Calculated properties

Hf5TiN5 in C2/m; r2SCAN with the coupling to phonons; electronic specific heat coefficient γ calculated with r2SCAN 13.10 mJ/(mol K²)